Computed values

* MgSi$_{0.25}$Ge$_{0.75}$P$_2$ (space group I$\bar{4}$2d, #122), random-alloy phase: r2SCAN mixing energy 0.6 meV/atom, regular-solution interaction parameter 0.014 eV per shared site, crystallographic density D$_x$ 2.82 g/cm3, excess volume relative to Vegard's law 0.0 %